Calculated properties

* KOs₂O₅(OH) (#5): r²SCAN+rVV10 maximum altermagnetic splitting ΔE_max 0.36 eV, average altermagnetic (AM) splitting of opposite-spin bands 0.079 eV, energy gain of the most stable altermagnetic configuration over the lowest non-altermagnetic one 3.0 meV per magnetic atom